Calculated properties

CoN2Se2 (C2/m) by r2SCAN+rVV10 → reflectance (450 nm) 39 %, reflectance (550 nm) 39 %, reflectance (633 nm) 38 %, reflectance (650 nm) 39 %
BaPt2BiSb (P21/m) by r2SCAN+rVV10 → reflectance (450 nm) 37 %, reflectance (550 nm) 44 %, reflectance (633 nm) 52 %, reflectance (650 nm) 53 %